Calculated properties

YMgZn17 (R3m) / r2SCAN meta-GGA / average volume per atom: 15.4 Å³ per atom
YVSi (#129) / r2SCAN meta-GGA / magnetic moment: 0.20 μ_B/atom
ScMgPt₄Ga₂ (#123) / r2SCAN meta-GGA / spectral width of the hyperbolic regime: 0.00 eV / ⟨ε2^inter⟩ (800–2500 nm): 25
InAlO (#14) / r2SCAN meta-GGA / formation energy per atom: -1.75 eV/atom
LiMo2O6 (P-1) / r2SCAN+U / theoretical density: 4.86 g/cm3 / formation energy ΔEcp relative to the most competing phases: 51 meV/atom
Sn2Ge2SeSTe2 (Pc), 2 + 2 superlattice / DFT (PBEsol) (remark: doubtful) / me*: 0.35 m₀
V₁₂Zn₃Si (#47) / r2SCAN meta-GGA / D(EF): 1.08 per eV per atom
La₃As₂Cl (#71) / r2SCAN meta-GGA / bulk modulus: 61 GPa
Mg₂VSbO₆ (#146), T = 600 K / r2SCAN meta-GGA / 50% quantile of the κL-weighted phonon frequency distribution for a 100 nm grain size: 105 cm⁻¹ / 90% quantile of the κL-weighted phonon frequency distribution for a 100 nm grain size: 302 cm⁻¹
HfZrAu (#107), (103) facet, terminated by ZrAu over Hf and, on the other side, terminated by Hf over ZrAu / r2SCAN meta-GGA / γ_avg: 1.70 J m-2 / half the trace of the mean surface stress tensor (tensile positive): 2.3 N/m
Ti5Re4Ga (P4/mmm) / r2SCAN meta-GGA / real relative permittivity (n² − k²) at 633 nm: 8.9 / dielectric loss factor ε″ at 633 nm wavelength: 23
ordered Si₀.₅Ge₀.₁₂₅Sn₀.₃₇₅ (#8) / PET-OMat-S (machine-learned potential) / lowest optical phonon frequency at Γ (imaginary shown as negative): 53.60 cm⁻¹
EuMnOsP₂ (#119) / r2SCAN meta-GGA / Eu-site μ_spin magnitude (incl. SOC): 6.76 μB / Mn-site μ_spin magnitude (incl. SOC): 2.85 μB
a-NiZrTi (atomic ratio Ni:Zr:Ti = 64:19:17) / r2SCAN meta-GGA (remark: a learned potential made the glass; some cells are partly ordered; this method failed its lab check) / κ_tot(300 K): 5.08 W m⁻¹ K⁻¹ / electronic part of the thermal conductivity (κel) at 300 K: 4.33 W m⁻¹ K⁻¹ / κL(300 K): 0.75 W m⁻¹ K⁻¹
RuAsTe (#14), T = 300 K / r2SCAN meta-GGA / phonon thermal conductivity along the a axis: 21 W m⁻¹ K⁻¹ / lattice thermal conductivity along [010]: 23 W m⁻¹ K⁻¹ / lattice thermal conductivity κl in the c direction: 24 W m⁻¹ K⁻¹
Hf₃SnO₈ (#121), +1.2% (001) biaxial strain / r2SCAN+D3(BJ)-ATM / average volume per atom: 11.3 Å³ per atom
La₂Ir₄AlSn₃ (#115) / r2SCAN meta-GGA / average Bader charge of La: 1.64 e / average Bader charge of Ir: -1.61 e / average Bader charge of Al: 1.73 e / average Bader charge of Sn: 0.47 e
HfRhPt₄ (#12) / r2SCAN meta-GGA / ⟨ε2^inter⟩ (800–2500 nm): 59
SiGe (110) covered by Hf₅Si₃ / r2SCAN with HSE06 band edges / ΦBn: 0.41 eV / ΦBp: 0.62 eV
La2Rh12Si7 (P-6) / r2SCAN meta-GGA / average volume per atom: 15.2 Å³ per atom
Cd3MgS2Te2 (R3m) / MS0 (remark: doubtful: it includes the strain energy of another functional's geometry) / formation energy per atom: -0.67 eV/atom
stannite copper manganese tin selenide (#121), (001) facet, terminated by half a plane of Cu over 2 Se, pattern: 1 of 2 that end so, from the bulk band edges / HSE06 hybrid DFT / surface EA: 4.53 eV
SrO₃ (#41), N_O, 4a (0, 0, 0.47) / r2SCAN with HSE06 band edges / emission linewidth at 300 K for hole capture by the -1 charge state: 0.79 eV
ZrSe₂/MoSeS heterobilayer / r2SCAN+rVV10 with HSE06 band edges / conduction band discontinuity ΔEc (positive if higher in the top layer): -0.547 eV
Zr₄NiP (#124), (101) facet, terminated by 2 Zr over NiP / r2SCAN meta-GGA / work function φ: 3.44 eV
Mg₃Nb₆O₁₁ (#164), (011̄2) facet / r2SCAN meta-GGA / surface energy σ: 1.76 J m-2
Zr₆FeZn (#12) / r2SCAN meta-GGA / mean-field ordering temperature: 69 K / Curie–Weiss θ: -33 K / magnon bandwidth W: 49 meV / largest spin-wave velocity: 23 km/s
FrTlI2 (R-3m) / HSE06 hybrid DFT / theoretical VBM–CBM gap: 3.65 eV
BiCrO₄ (#63) / r2SCAN+U / ΔE_hull: 63 meV/atom / theoretical density: 5.95 g/cm3 / energy of formation including the spin-orbit interaction: -1.553 eV/atom
cubic BaZrO3 (Pm-3m) / r2SCAN meta-GGA / elastic constant C11: 319 GPa / elastic constant C12: 85.6 GPa / elastic constant C44: 91.0 GPa
LaPdCd2 (Cmcm) / optB86b-vdW / average volume per atom: 22.9 Å³ per atom
Ti6PdSb (Pm-3), (110) surface, ending in 2 Ti over 2 Ti and 2 Ti / r2SCAN meta-GGA / work function φ: 3.37 eV